DFT results

Q: What does DFT-r2SCAN give for Gd2ThMg intermetallic (P4/mmm, No. 123)?
A: The bare conduction-electron plasma energy Ep is 3.06 eV, the first (lowest) plasmon energy is 11.76 eV, the plasmonic FOM (−Re ε/Im ε) at 633 nm is 0.30, the solar absorptance of an opaque sample is 34 %, the VLT (10 nm film) is 20 % and the mean interband ε″ (800–2500 nm) is 57.